[r²SCAN] ZrCoNi4 (F-43m): reflectance (450 nm) = 51 %, reflectance (550 nm) = 59 %, reflectance (633 nm) = 67 %, reflectance (650 nm) = 68 %
[r²SCAN] TaRh2Ir (P4/mmm): reflectance (450 nm) = 60 %, reflectance (550 nm) = 63 %, reflectance (633 nm) = 56 %, reflectance (650 nm) = 55 %
[r²SCAN] In3Au2 (P6_3/mmc): reflectance (450 nm) = 77 %, reflectance (550 nm) = 79 %, reflectance (633 nm) = 76 %, reflectance (650 nm) = 74 %
[r²SCAN] Sn2ZnAuBa2 (P-6m2): reflectance (450 nm) = 27 %, reflectance (550 nm) = 49 %, reflectance (633 nm) = 51 %, reflectance (650 nm) = 51 %
[r²SCAN] AlNiCaSi2 (I-4m2): reflectance (450 nm) = 44 %, reflectance (550 nm) = 46 %, reflectance (633 nm) = 45 %, reflectance (650 nm) = 44 %
[r²SCAN] Pd3SbO8 (R-3m): reflectance (450 nm) = 30 %, reflectance (550 nm) = 30 %, reflectance (633 nm) = 26 %, reflectance (650 nm) = 25 %
[r²SCAN] Na3SrB2O6 (P-3m1): reflectance (450 nm) = 4 %, reflectance (550 nm) = 2 %, reflectance (633 nm) = 6 %, reflectance (650 nm) = 8 %
[r²SCAN] Y3ZnIn2 (P-3m1): reflectance (450 nm) = 58 %, reflectance (550 nm) = 57 %, reflectance (633 nm) = 58 %, reflectance (650 nm) = 58 %